Simulation summary

* Sr$_{8}$Sb$_{5}$I (I$\bar{4}$): r²SCAN+rVV10 shifted to the HSE06 gap calculated blueshift of the absorption onset from the bandgap 0.14 eV, direct absorption onset at α = 10 μm⁻¹ 2.19 eV, linear absorption coefficient (direct transitions, 589 nm) 5.7 per μm, ideal solar cell efficiency η (thickness L = 0.5 μm, direct absorption) 22.5 %
* Tl5I4Br (Immm): r²SCAN+rVV10 shifted to the HSE06 gap calculated blueshift of the absorption onset from the bandgap 0.09 eV, direct absorption onset at α = 10 μm⁻¹ 3.50 eV, linear absorption coefficient (direct transitions, 589 nm) 0.00 per μm, ideal solar cell efficiency η (thickness L = 0.5 μm, direct absorption) 8.9 %
* Fr$_{3}$OI (P6$_{3}$/mmc): r²SCAN+rVV10 shifted to the HSE06 gap calculated blueshift of the absorption onset from the bandgap 0.22 eV, direct absorption onset at α = 10 μm⁻¹ 4.02 eV, linear absorption coefficient (direct transitions, 589 nm) 0.00 per μm, ideal solar cell efficiency η (thickness L = 0.5 μm, direct absorption) 8.8 %
* CrSbSe (P2$_{1}$/c): r²SCAN shifted to the HSE06 gap calculated blueshift of the absorption onset from the bandgap 0.35 eV, direct absorption onset at α = 10 μm⁻¹ 1.57 eV, linear absorption coefficient (direct transitions, 589 nm) 37 per μm, ideal solar cell efficiency η (thickness L = 0.5 μm, direct absorption) 16.2 %